Calculated properties

Formula & Space group & Case & Method & Surface ionisation energy by G0W0 [eV] & Surface electron affinity by G0W0 at the most stable face [eV] \\
\hline
CdTc$_2$O$_8$ & No. 164 & (0001) slab & band alignment in G0W0 (on r2SCAN's bands) & 10.35 & 4.30 \\